Formula	Space group	Theory	Remark	Result
monoclinic Ga2Al6N4Sb3As	Cm, monoclinic	SevenNet-0 (machine-learned potential)	doubtful: it relaxed to a cell whose proportions differ from the given one's by over 8%	volume of the unit cell 573.4 Å³; number of atoms in the cell 32
magnesite (MgCO3)	R-3c	r²SCAN+rVV10	-	unit-cell volume (hexagonal axes, Z = 6) 275.4 Å³
monoclinic Co2Ti3Ge4	C2/m, monoclinic	PET-OMat-S (machine-learned potential)	-	cell volume 267.6 Å³; number of formula units Z 2
Sr2Ag4Zn5	Fmmm	r2SCAN meta-GGA	-	volume of the conventional unit cell 915.6 Å³; number of formula units Z 4
hexagonal HfMo2N3	P-6m2, hexagonal	DFT (PBE)	-	unit cell volume (Z = 2) 129.5 Å³; volume per atom 10.79 Å³
monoclinic Li8Mn3Hf4O15	Cm, monoclinic	r²SCAN+U	-	unit-cell volume (Z = 2) 643.8 Å³
tetragonal Zn5Se4Te	I-4m2, tetragonal	SevenNet-0 (machine-learned potential)	-	unit cell volume 495.0 Å³; number of atoms in the cell 20
monoclinic Cu2VO3	C2/m, monoclinic	r²SCAN+U	-	cell volume 267.4 Å³; number of atoms in the cell 24
Ga2S5	C2/m	r²SCAN+rVV10	-	volume of the unit cell (Z = 2) 297.8 Å³; volume per atom 21.27 Å³
orthorhombic Fe5Ni	Cmmm, orthorhombic	r2SCAN meta-GGA	-	unit cell volume 139.1 Å³; number of formula units Z 2
half-Heusler LiZnAs	F-43m, cubic	PET-OMAD-S (machine-learned potential)	-	cell volume V 203.1 Å³; number of formula units Z 4; volume per atom 16.93 Å³
orthorhombic Hg2ZnSeTe2	Imm2, orthorhombic	r2SCAN meta-GGA	-	unit cell volume (12 atoms) 371.5 Å³
monoclinic Ba3Pb2Ge7	C2/m, monoclinic	PET-OMAD-S (machine-learned potential)	-	cell volume V 634.7 Å³; number of atoms in the cell 24
tetragonal MnCoPd3Fe3	P-4m2, tetragonal	DFT (PBE)	-	unit-cell volume (Z = 1) 108.6 Å³
orthorhombic Ba2ZnBi2	Ibam, orthorhombic	r²SCAN+rVV10	-	conventional cell volume 744.4 Å³; number of formula units Z 4
C7H2F4N2O	P21/c	r²SCAN+rVV10	-	volume of the unit cell 685.4 Å³; number of formula units Z 4
trigonal InSeBr	P3m1, trigonal	vdW-DF3-opt2	-	cell volume (Z = 1) 84.62 Å³
tetragonal CeFe2Si2	I4/mmm, tetragonal	PET-OMat-S (machine-learned potential)	-	conventional cell volume (Z = 2) 152.8 Å³
monoclinic CuHgCl3	C2/c, monoclinic	r²SCAN+rVV10	-	volume of the unit cell (40 atoms) 916.0 Å³
orthorhombic Si4GeSn3	Pmm2, orthorhombic	HSE06 hybrid DFT	-	volume of the unit cell 203.3 Å³; number of formula units Z 1
orthorhombic In3GaP4	Pmn21, orthorhombic	r2SCAN meta-GGA	-	cell volume V 388.2 Å³; number of formula units Z 2
FeRh5Ir6	Immm	r2SCAN meta-GGA	-	conventional cell volume (Z = 2) 332.4 Å³
monoclinic HfTa2Pt2S10	C2/m, monoclinic	rev-vdW-DF2	-	cell volume (30 atoms) 597.8 Å³; volume per atom 19.93 Å³
monoclinic CsPb2SnO6	C2/m, monoclinic	r2SCAN meta-GGA	-	conventional cell volume (20 atoms) 426.8 Å³; volume per atom 21.34 Å³
hexagonal Hf2Ta2Al3	P6/mmm, hexagonal	DFT-LDA	-	unit cell volume (7 atoms) 117.8 Å³; volume per atom 16.83 Å³
WMoB4	P-6m2	MACE-MPA-0 (machine-learned potential)	-	unit cell volume 111.6 Å³; number of formula units Z 2; volume per atom 9.300 Å³
rhombohedral Ga	R-3m, rhombohedral	BEEF-vdW	-	unit cell volume (hexagonal axes, 9 atoms) 176.2 Å³
monoclinic Zr2CrMnFe2	C2/m, monoclinic	SevenNet-0 (machine-learned potential)	-	unit cell volume 175.4 Å³; number of atoms in the cell 12; volume per atom 14.62 Å³
triclinic TaNb4	P-1, triclinic	MACE-MPA-0 (machine-learned potential)	-	unit cell volume 91.48 Å³; number of formula units Z 1
cubic HfTaCr4	F-43m, cubic	r2SCAN meta-GGA	-	unit-cell volume 338.6 Å³; number of formula units Z 4
trigonal Ga4NP3	P3m1, trigonal	r2SCAN meta-GGA	-	unit cell volume 143.7 Å³; number of atoms in the cell 8
trigonal Mg4Zn3NiO8	P3m1, trigonal	r2SCAN meta-GGA	-	cell volume V 188.2 Å³; number of formula units Z 1